orthorhombic KIn₃Se₃ in No. 58
functional: r2SCAN with independent particles and HSE06's gap
spread of the absorption onset energy E_onset between polarisations: 0.49 eV
ion-clamped dielectric constant within the independent-particle approximation (IPA): 8.55
theoretical maximum solar cell efficiency for a film 500 nm thick: 29.9 %
absorption coefficient at 589 nm: 11.19 per μm

tetragonal NbVO₄ in No. 109
functional: r2SCAN+U with independent particles and r2SCAN+U's gap
spread of the absorption onset energy E_onset between polarisations: 0.18 eV
ion-clamped dielectric constant within the independent-particle approximation (IPA): 7.04
absorption coefficient at 589 nm: 5.70 per μm
theoretical maximum solar cell efficiency for a film 50 nm thick: 14.4 %